Computed values

According to DFT (r2SCAN), the silver bismuth chromium oxide AgBiCr4O14 [I4] has a cell volume V of 587.2 Å³ and a number of atoms in the cell of 40.
According to DFT-PBEsol, AlB3N2P2 [Cm] has a volume of the unit cell (Z = 2) of 160.2 Å³.